Calculated properties

Calculations on orthorhombic nickelous carbonate (Pna2_1, no. 33) with r2SCAN+U yield a nearest-neighbour C–O distance of 1.28 Å and a nearest-neighbour Ni–O distance of 2.02 Å.